{"formula": "BaIn₂Po₄", "sg": "I422, No. 97", "case": "element: Ba", "xc": "PBEsol, harmonic", "lowest zone-centre optic phonon frequency in PBEsol (negative values denote imaginary modes) [1/cm]": 17, "highest Γ-point phonon frequency without LO-TO splitting (PBEsol) [1/cm]": 160, "lowest phonon frequency at cell-doubling q-points (PBEsol, negative if imaginary) [1/cm]": 20, "GGA-PBEsol frequency of the leading phonon instability (negative, 0 if absent) [1/cm]": 0, "highest phonon frequency calculated with PBEsol [1/cm]": 163, "mean vibrational frequency calculated with the PBEsol functional [1/cm]": 77}